Computed values

r²SCAN predicts that Lu5Ge3 (space group P6_3/mcm, No. 193) has a reflectance at a wavelength of 450 nm of 47 %, a reflectance at a wavelength of 550 nm of 49 %, a reflectance at a wavelength of 633 nm of 49 % and a reflectance at a wavelength of 650 nm of 49 %.

r²SCAN gives Rh3PtGa2 (space group P2/m, No. 10) a reflectance at a wavelength of 450 nm of 57 %, a reflectance at a wavelength of 550 nm of 58 %, a reflectance at a wavelength of 633 nm of 59 % and a reflectance at a wavelength of 650 nm of 60 %.